At the WC level, FeCo₂Pd (space group P4mm, #99) shows a net magnetic moment of 1.6 μB per atom.
At the r²SCAN level, strontium peroxide (SrO₂) (space group C2/c, #15) shows a net magnetic moment of 0.0 μB per atom.